Calculated properties

- NiSeO2 [C2]: r2SCAN+U+rVV10 cell volume 234.4 Å³, number of formula units Z 4
- bismuth telluride iodide (BiTeI) [P3m1]: r2SCAN+rVV10 cell volume 115.3 Å³, number of atoms in the cell 3
- In8Al2P8BiSb [Pm]: PET-MAD-S 1.6 (machine-learned potential) cell volume 532.9 Å³, number of formula units Z 1
- KAu3Te2 [P-3m1]: r2SCAN+rVV10 cell volume 187.0 Å³, number of atoms in the cell 6